r2SCAN gives the 99Ru Mössbauer spectrum of TiRuAs (space group Ima2) a mean isomer shift δ with respect to metallic ruthenium of -0.46 mm/s.

r2SCAN gives the 99Ru Mössbauer spectrum of TaRu2P (space group Pnma) a mean isomer shift δ with respect to metallic ruthenium of -0.15 mm/s.

r2SCAN predicts that the 99Ru Mössbauer spectrum of Zr5Ru4Zn (space group P4/mmm) has a mean isomer shift δ with respect to metallic ruthenium of -0.02 mm/s.

r2SCAN predicts that 99Ru Mössbauer spectroscopy of Ru4PdAl5 (space group #123) has a mean isomer shift δ with respect to metallic ruthenium of -0.40 mm/s.

r2SCAN gives 99Ru Mössbauer spectroscopy of MnRu3 (space group #59) a mean isomer shift δ with respect to metallic ruthenium of 0.03 mm/s.

r2SCAN gives 99Ru Mössbauer spectroscopy of Zr6Ru5Al7 (space group #193) a mean isomer shift δ with respect to metallic ruthenium of -0.09 mm/s.

r2SCAN predicts that 99Ru Mössbauer spectroscopy of V4Ru5Si (space group #123) has a mean isomer shift δ with respect to metallic ruthenium of -0.04 mm/s.

r2SCAN predicts that the 99Ru Mössbauer spectrum of V2WRu3 (space group P4/mmm) has a mean isomer shift δ with respect to metallic ruthenium of 0.07 mm/s.